Compound	Space group	Theory	Remark	Result
BaCo2Nb2O8	I41/acd	r2SCAN+U	-	mass density 5.31 g/cc; decomposition energy ΔE_d (compound minus competing phases) 72 meV atom⁻¹
Al8Cr	I4/mmm	r²SCAN	-	mass density 3.16 g/cc
Ag5Sn	Amm2	r²SCAN	-	mass density 9.859 g/cc; nearest-neighbor distance averaged over all atoms 2.895 Å; lattice constant a 4.778 Å; b lattice parameter 3.061 Å; c-axis lattice parameter 15.16 Å; average Sn-site bond length (12 nearest neighbors) 2.995 Å
AlCa2Zn	Cmcm	r²SCAN	-	mass density 2.883 g/cc; nearest-neighbor distance averaged over all atoms 2.874 Å; lattice constant a 9.197 Å; b lattice parameter 7.612 Å; c-axis lattice parameter 5.678 Å; average Zn-site bond length (2 nearest neighbors) 2.612 Å
FeNb2S6	C2/m	r2SCAN+rVV10	-	mass density 4.17 g/cc
Ruddlesden–Popper O7Sr3V2	-	r2SCAN+U	-	mass density 5.24 g/cc; decomposition energy ΔE_d (compound minus competing phases) 7 meV atom⁻¹
amorphous 70.9Ta2O5–29.1BaO (mol%)	-	r2SCAN+rVV10	a learned potential made the glass	ρ 7.085 g/cc; E-modulus 72.304 GPa; mean cationic coordination number ⟨CN⟩ 6.048; average bond distance 2.156 Å; formation energy per atom (E_form) -3.105 eV per atom
AuCaGa	Pnma	r²SCAN	-	mass density 8.01 g/cc; decomposition energy ΔE_d (compound minus competing phases) 7 meV atom⁻¹; E_coh 3.55 eV per atom; Fermi-level density of states 0.41 per eV per atom
Fe13Si2	P-1	r²SCAN	-	mass density 7.51 g/cc; decomposition energy ΔE_d (compound minus competing phases) 11 meV atom⁻¹; E_coh 4.79 eV per atom; Fermi-level density of states 0.52 per eV per atom
CaNiO3	R-3	r2SCAN+U	-	mass density 4.36 g/cc; decomposition energy ΔE_d (compound minus competing phases) 119 meV atom⁻¹
amorphous 75SiO2–13.6La2O3–11.4SrO (mol%)	-	r2SCAN+rVV10	a learned potential made the glass	ρ 3.670 g/cc; E-modulus 69.055 GPa; mean cationic coordination number ⟨CN⟩ 4.963; average bond distance 2.045 Å; formation energy per atom (E_form) -3.224 eV per atom
Na3PaO4	P2/c	r2SCAN+rVV10	-	mass density 5.52 g/cc; decomposition energy ΔE_d (compound minus competing phases) -45 meV atom⁻¹; E_coh 5.46 eV per atom
Ca5RhSm2	R-3m	r²SCAN	-	mass density 3.18 g/cc; Fermi-level density of states 1.06 per eV per atom
AlCd2CuSe4	I-42m	r²SCAN	-	mass density 5.236 g/cc; nearest-neighbor distance averaged over all atoms 2.475 Å; lattice constant a 5.830 Å; c-axis lattice parameter 11.78 Å; average Cd-site bond length (4 nearest neighbors) 2.642 Å
AuScO	P-1	r²SCAN	-	mass density 9.61 g/cc; decomposition energy ΔE_d (compound minus competing phases) 116 meV atom⁻¹; E_coh 5.77 eV per atom; Fermi-level density of states 0.19 per eV per atom
Ni3Zn9Zr	C2/m	r²SCAN	-	mass density 8.06 g/cc; decomposition energy ΔE_d (compound minus competing phases) 5 meV atom⁻¹; E_coh 2.79 eV per atom; Fermi-level density of states 0.37 per eV per atom